With r²SCAN, we obtain for Hg-1223 (Ba2Ca2Cu3HgO8) (evaluated at temperature T = 300 K) a lattice contribution to the thermal conductivity of 3.7 W/mK, a κL (isotopically pure) of 3.7 W/mK, a phonon thermal conductivity for a grain size of 100 nm of 3.1 W/mK, a lattice component of thermal diffusivity of 1.6 mm²/s, a constant-volume volumetric heat capacity ρc_v of 2.38 MJ/(m³ K) and a mode-heat-capacity-weighted average anharmonic linewidth as a percentage of frequency of 3.2.
Calculations on Zn2V3O8 [P1] (at 600 K) with r2SCAN+U yield a lattice contribution to the thermal conductivity of 4.0 W/mK, a κL (isotopically pure) of 4.0 W/mK, a phonon thermal conductivity for a grain size of 100 nm of 2.9 W/mK, a lattice component of thermal diffusivity of 1.1 mm²/s, a constant-volume volumetric heat capacity ρc_v of 3.51 MJ/(m³ K) and a mode-heat-capacity-weighted average anharmonic linewidth as a percentage of frequency of 6.6.
With r2SCAN+rVV10, we obtain for sodium lutetium chloride (NaLuCl4) [Pbcn] (evaluated at temperature T = 300 K) a lattice thermal conductivity along the a axis of 0.70 W/mK, a phonon thermal conductivity along b of 0.58 W/mK and a c-axis lattice thermal conductivity of 0.97 W/mK.
With r²SCAN, we obtain for BaMnSi2S6 [C2/c] (at 300 K) a lattice thermal conductivity along the a axis of 1.3 W/mK, a phonon thermal conductivity along b of 1.0 W/mK and a c-axis lattice thermal conductivity of 1.8 W/mK.
Calculations on TeO3 [Pnna] (evaluated at temperature T = 300 K) with r²SCAN yield a lattice contribution to the thermal conductivity of 22 W/mK, a κL (isotopically pure) of 23 W/mK, a phonon thermal conductivity for a grain size of 100 nm of 9.8 W/mK, a lattice component of thermal diffusivity of 9.9 mm²/s, a constant-volume volumetric heat capacity ρc_v of 2.26 MJ/(m³ K) and a mode-heat-capacity-weighted average anharmonic linewidth as a percentage of frequency of 0.95.
Calculations on TiMnCoSi [F-43m] (at 600 K) with r²SCAN yield a lattice contribution to the thermal conductivity of 26 W/mK, a κL (isotopically pure) of 27 W/mK, a phonon thermal conductivity for a grain size of 100 nm of 20 W/mK, a lattice component of thermal diffusivity of 7.5 mm²/s, a constant-volume volumetric heat capacity ρc_v of 3.48 MJ/(m³ K) and a mode-heat-capacity-weighted average anharmonic linewidth as a percentage of frequency of 0.44.
With r2SCAN+rVV10, we obtain for CrNbSe4S [P21/m] (evaluated at temperature T = 300 K) (remark: metallic, and in good metals electrons carry most of the heat; the lattice part leaves out scattering by electrons, so may be too high) a lattice contribution to the thermal conductivity of 5.7 W/mK, a κL (isotopically pure) of 5.9 W/mK, a phonon thermal conductivity for a grain size of 100 nm of 3.9 W/mK, a lattice component of thermal diffusivity of 3.1 mm²/s, a constant-volume volumetric heat capacity ρc_v of 1.83 MJ/(m³ K) and a mode-heat-capacity-weighted average anharmonic linewidth as a percentage of frequency of 0.82.
With r2SCAN+U, we obtain for V(SeO3)2 [P21/c] (at 600 K) a lattice thermal conductivity along the a axis of 2.9 W/mK, a phonon thermal conductivity along b of 1.6 W/mK and a c-axis lattice thermal conductivity of 2.2 W/mK.